Simulation summary

Q: What does r²SCAN give for Ti5Te8 in #12?
A: The unit cell volume (26 atoms) is 677.9 Å³.

Q: What does r²SCAN give for MgRh3B in Pm-3m?
A: The cell volume (5 atoms) is 67.45 Å³.

Q: What does r²SCAN give for Al6Hg3S11 in #1?
A: The cell volume (Z = 1) is 463.2 Å³.

Task: estimate the PBEsol result for Sc4SeTe2 in #166.
Answer: cell volume (hexagonal axes) 493.7 Å³ and number of atoms in the cell 21

Task: estimate the PBEsol result for Al2Ac in #191.
Answer: cell volume V (Z = 1) 80.94 Å³

Q: What does r2SCAN+rVV10 give for Sr2Au3Zn in Pmm2?
A: The unit-cell volume (6 atoms) is 148.4 Å³.

Q: What does r²SCAN give for NpCdF6 in #225?
A: The conventional cell volume is 675.5 Å³ and the number of atoms in the cell is 32.

Task: estimate the PBEsol result for Sn2SiGe5C2 in Cm.
Answer: volume of the unit cell 389.1 Å³ and number of formula units Z 2